Computed values

## Mn5Sb2O12 [R-3]
r2SCAN meta-GGA results
unit cell volume (hexagonal axes): 626.4 Å³
number of atoms in the cell: 57
volume per atom: 10.99 Å³

## Pd2CuGe [Pmmn]
r2SCAN meta-GGA results
unit cell volume (8 atoms): 111.4 Å³
volume per atom: 13.93 Å³

## Hg2Zn2Se3Te [Cm]
PET-OMAD-S (machine-learned potential) results
unit cell volume: 429.1 Å³
number of formula units Z: 2

## Cd2SeS [Cmmm]
Stillinger-Weber (force field) results
unit cell volume: 459.4 Å³
number of formula units Z: 4